DFT results

We ran r2SCAN meta-GGA on Ga₅Al in P2₁/m, #11 and found that its field gradient Vzz (Al) is 1.10 ×10²¹ V/m², its field gradient's asymmetry (Al) is 0.39, its quadrupole coupling size (Al) is 3.90 MHz and its highest NQR line (Al) is 1.14 MHz.
When ZrNi₂Ir in P4/mmm, #123 is calculated with r2SCAN meta-GGA, the field gradient Vzz (Zr) is 3.26 ×10²¹ V/m², the field gradient's asymmetry (Zr) is 0.00, the quadrupole coupling size (Zr) is 13.9 MHz, the highest NQR line (Zr) is 4.16 MHz and the field gradient Vzz (Ni) is 1.34 ×10²¹ V/m².
We ran r2SCAN meta-GGA on Sc2NiB6 in Pbam and found that its field gradient Vzz (Ni) is -2.62 ×10²¹ V/m², its field gradient's asymmetry (Ni) is 0.53, its quadrupole coupling size (Ni) is 10.3 MHz and its highest NQR line (Ni) is 5.37 MHz.
When Ag₅Au₅In in P-1, #2 is calculated with r2SCAN meta-GGA, the field gradient Vzz (In) is 17.3 ×10²¹ V/m², the field gradient's asymmetry (In) is 0.64, the quadrupole coupling size (In) is 324 MHz and the highest NQR line (In) is 52.1 MHz.